DFT results

Q: What does r2SCAN+U give for Li4CrTaO6 (C2)?
A: The nearest-neighbour Cr–O distance is 1.99 Å, the nearest-neighbour Ta–O distance is 1.99 Å and the nearest-neighbour Li–O distance is 2.05 Å.

Q: What does r2SCAN+rVV10 give for GeMn<sub>2</sub>Se<sub>4</sub> (I-42m, No. 121) (600 K)?
A: The third-order anharmonic force in classically sampled thermal configurations as a percent of the harmonic force is 28, the percentage contribution of four-phonon processes to the scattering of heat-carrying phonons is 27 and the percentage contribution of tunneling to thermal conductivity is 8.

Q: What does a dielectric-dependent hybrid + SOC give for the KNb0.75Ta0.25O3–LaSc0.75Ga0.25O3 heterointerface, (001) orientation, at the in-plane lattice constant of LaSc0.75Ga0.25O3 (remark: this method failed a lab check: barrier for electrons)?
A: The conduction-band offset (LaSc0.75Ga0.25O3 minus KNb0.75Ta0.25O3) is 3.235 eV.

Q: What does r2SCAN give for Cu<sub>2</sub>MoPd<sub>9</sub> (P4/mmm, No. 123)?
A: The (ρλ)_max (worst transport axis) is 13.8 ×10⁻¹⁶ Ω m².